DFT results

[r²SCAN+rVV10] NaMgCl3 [R-3]: cell volume (hexagonal axes, Z = 6) = 669.0 Å³